{"formula": "YAgSi", "sg": "P-62m", "xc": "PET-OMat-S (machine-learned potential)", "volume [Å³ per atom]": 20}
{"formula": "Mo4Ga3Al17", "sg": "R32", "xc": "r2SCAN", "volume [Å³ per atom]": 15}
{"formula": "NaBrF2", "sg": "R-3m, no. 166", "case": "under an applied pressure of 5 GPa", "xc": "PBEsol+D3", "volume [Å³ per atom]": 16}
{"formula": "Mn2MgSi4O12", "sg": "C2, no. 5", "xc": "r2SCAN+U", "volume [Å³ per atom]": 11}
{"formula": "Fe3Sn4 intermetallic", "sg": "C2/m, no. 12", "xc": "PBEsol", "volume [Å³ per atom]": 18}
{"formula": "Mg2SnTe4", "sg": "I-42m", "xc": "HSE06", "volume [Å³ per atom]": 37}
{"formula": "sodium barium plutonium oxide NaBa3Pu2O9", "sg": "P1, no. 1", "xc": "r2SCAN+U", "volume [Å³ per atom]": 16}
{"formula": "Co2In2Si3", "sg": "P-3m1", "xc": "r2SCAN", "volume [Å³ per atom]": 16}